DFT results

Within DFT-r2SCAN, BaCaCuO<sub>3</sub> (space group C2/m, No. 12) (300 K) is found to have a κ<sub>L</sub> along a of 4.2 W/(m K), a LTC along the b-axis of 5.1 W/(m K) and a phonon thermal conductivity parallel to c of 3.2 W/(m K).

Mobile holes (h⁺) in CsMgI<sub>3</sub> (space group P6<sub>3</sub>/mmc, No. 194) was studied in HSE06 with spin–orbit coupling, where its maximum S²σ/τ at 300 K equals 12 ×10¹⁰ W/(m K² s), its maximum S²σ/τ at 600 K equals 30 ×10¹⁰ W/(m K² s) and its maximum S²σ/τ at 900 K equals 38 ×10¹⁰ W/(m K² s).

bilayer ZrTeS was studied in r2SCAN+rVV10, where its perpendicular interlayer spring constant per unit area (k<sub>⊥</sub>) equals 52.9 GPa/nm, its interlayer shear force constant per unit area equals 15.6 GPa/nm and its interlayer gap between outermost atomic planes equals 3.198 Å.

Within r2SCAN+rVV10, RaAc2ZnS5 (space group I4/mcm) is found to have a V<sub>zz</sub>(Ra) of -9.41 ×10²¹ V/m², a radium electric field gradient (EFG) asymmetry parameter of 0.00, a V<sub>zz</sub>(Zn) of -2.56 ×10²¹ V/m², a zinc electric field gradient (EFG) asymmetry parameter of 0.00, a Zn NQCC (absolute value) of 7.56 MHz and a highest Zn NQR frequency of 2.27 MHz.

MgCuZnCdSe<sub>4</sub> (space group I-4, No. 82) (at 4 GPa) was studied in DFT-PBEsol, where its frequency of the lowest Γ-point optical mode (negative values denote imaginary frequencies) equals 46.92 cm⁻¹.

Within DFT (LDA), alpha-B2O3 (space group P3121) (started as P31) (remark: doubtful: it includes the strain energy of another functional's geometry) is found to have a ΔE relative to P3121 of 0.03 meV atom⁻¹.

Within r2SCAN with spin–orbit coupling, FePd<sub>3</sub>Pt<sub>2</sub> (space group P2<sub>1</sub>/m, No. 11) is found to have a magnetocrystalline anisotropy constant of 1.16 MJ/m³, a MAE of 0.64 meV per magnetic atom, a μ₀H_K of 4.4 T, a hardness parameter κ of 1.83, a BH_max limit of 86 kJ/m³ and a spin magnetization of 0.66 T.

Se on the Sb site in a sheet of GeSbTe<sub>3</sub> (1 in every 8 substituted) was studied in v2-sregTM, where its N(E) within ~0.4 eV of E<sub>F</sub> equals 0.451 states/eV per atom.

Within DFT-r2SCAN, Fe3CeB2 (space group Cmmm) is found to have a V<sub>zz</sub>(B) of -0.19 ×10²¹ V/m², a boron electric field gradient (EFG) asymmetry parameter of 0.05, a B NQCC (absolute value) of 0.190 MHz and a highest B NQR frequency of 0.095 MHz.

Within r2SCAN shifted to the HSE06 gap, Sr<sub>2</sub>Ti<sub>2</sub>SbAsOF<sub>2</sub> (space group I4mm, No. 107) is found to have a calculated absorption onset relative to the band gap of 0.18 eV, an E<sub>onset</sub> (direct absorption, α = 10/μm) of 0.60 eV, an optical absorption coefficient for vertical transitions at a wavelength of 589 nm of 17 per μm and an ideal solar cell efficiency for a 0.5 μm thick absorber with direct absorption only of 6.1 %.

grandidierite (MgAl<sub>3</sub>SiO<sub>6</sub>(BO<sub>3</sub>)) was studied in DFT-r2SCAN, where its rigidity modulus equals 88.1 GPa, its Young modulus equals 222 GPa, its negative ratio of transverse to axial strain equals 0.26, its theoretical density equals 2.93 g/cm3, its B equals 151 GPa and its universal elastic anisotropy index equals 0.52.

Pnma PbCl2(001) on R-3m KLuS2(10-14), fit 2 was studied in r2SCAN+rVV10, where its work per unit area to separate the interface into two free surfaces equals 0.467 J m⁻², its minimum interfacial distance equals 2.75 Å and its dipole-induced potential shift at the interface equals 0.102 eV.

BaBiS<sub>3</sub> (space group P2<sub>1</sub>2<sub>1</sub>2<sub>1</sub>, No. 19) was studied in r2SCAN shifted to the HSE06 gap with spin–orbit coupling, where its a-axis refractive index at 589 nm equals 3.62, its real part of the refractive index for E ∥ b at 589 nm equals 3.01 and its index of refraction along c at a wavelength of 589 nm equals 3.67.

PbCdMn<sub>2</sub>F<sub>8</sub> (space group Cmmm, No. 65) was studied in r2SCAN+U, where its absolute value of the spin moment μ<sub>S</sub> at the Mn site (SOC included) equals 4.23 μB.

Within DFT-r2SCAN, Ca<sub>6</sub>N<sub>3</sub>ClF<sub>2</sub> (space group P-3m1, No. 164) is found to have a rigidity modulus of 46 GPa and a Young modulus of 113 GPa.

Zr<sub>3</sub>InN (space group Pmmm, No. 47) was studied in DFT-HSE06, where its N(E) within ~0.2 eV of E<sub>F</sub> equals 0.504 states/eV per atom.